Computed values

[r²SCAN] Pd(NO3)2 (P21/c), 1s core orbital of oxygen, reference: IrO2, in space group 136: binding energy relative to the valence band maximum = 531.71 eV, chemical shift of the core level = 1.71 eV, initial-state core-level shift = -0.30 eV, final-state relaxation component of ΔBE = 2.02 eV
[HSE06] Sc3AlO6 (R-3), 2p3/2 core orbital of aluminum: binding energy relative to the valence band maximum = 70.37 eV
[r²SCAN] ordered W0.5Mo0.5Se2 (P-6m2), 4f core orbital of tungsten, reference: tungsten, in space group 229: binding energy relative to the valence band maximum = 31.80 eV, chemical shift of the core level = 0.40 eV, initial-state core-level shift = 0.30 eV, final-state relaxation component of ΔBE = 0.10 eV
[HSE06] alpha-Mg3N2, 1s core orbital of nitrogen: binding energy relative to the valence band maximum = 393.44 eV
[HSE06] K3TaF8 (P63mc), K 2p3/2 core level: binding energy relative to the valence band maximum = 289.05 eV
[r²SCAN] Sr2PtIrO6 (C2/m), 3d core orbital of strontium, reference: strontium, in space group 225: binding energy relative to the valence band maximum = 131.81 eV, chemical shift of the core level = -2.39 eV, initial-state core-level shift = -3.44 eV, final-state relaxation component of ΔBE = 1.04 eV
[r²SCAN] Hf3TiO8 (I-42m), Hf 4f core level, reference: hafnium, in space group 194: binding energy relative to the valence band maximum = 14.31 eV, chemical shift of the core level = 0.11 eV, initial-state core-level shift = -1.72 eV, final-state relaxation component of ΔBE = 1.84 eV
[HSE06] ordered BaZr0.25Ti0.75O3 (I4mm), 3d5/2 core orbital of barium: binding energy relative to the valence band maximum = 772.76 eV
[HSE06] wurtzite-stannite Cu2HgSiS4, 2p3/2 core orbital of sulfur: binding energy relative to the valence band maximum = 161.33 eV
[HSE06] Gd3Al5O12 (Ia-3d), 1s core orbital of oxygen: binding energy relative to the valence band maximum = 526.55 eV
[r²SCAN] LaTiNbO6 (C2), 3d core orbital of niobium, reference: niobium, in space group 229: binding energy relative to the valence band maximum = 204.44 eV, chemical shift of the core level = 2.14 eV, initial-state core-level shift = 0.33 eV, final-state relaxation component of ΔBE = 1.81 eV
[r²SCAN] rutile TiO2, 2p core orbital of titanium, reference: titanium, in space group 194: binding energy relative to the valence band maximum = 455.82 eV, chemical shift of the core level = 2.02 eV, initial-state core-level shift = 0.38 eV, final-state relaxation component of ΔBE = 1.64 eV